Compound, Space group, Method, Theoretical Eg (insulating spin channel) [eV]
Ba3PtO6, C2/m, r2SCAN meta-GGA, 3.35
Ba2FeReO6, I4/mmm, r2SCAN+U, 2.11
K5V3Br12, P-62m, r2SCAN+U+rVV10, 4.55
BaCoFeCmO6, Cm, r2SCAN+U, 1.08
Rb2Cu3FeF12, C2/m, r2SCAN+U, 1.45